Calculated properties

- 4H-carborundum, As-P pair (As_Si–P_C): DFT-HSE06 (remark: As_Si–P_C(0) can rearrange into a lower defect) metastable (+/0) donor level above the valence band 2.47 eV, metastable (+/0) donor level below the conduction band 0.67 eV